DFT results

crystal; symmetry; theory; cell volume V (Z = 4) [Å³]
orthorhombic ZrFeH₂; Cmmm, orthorhombic; MACE-MPA-0 (machine-learned potential); 144.5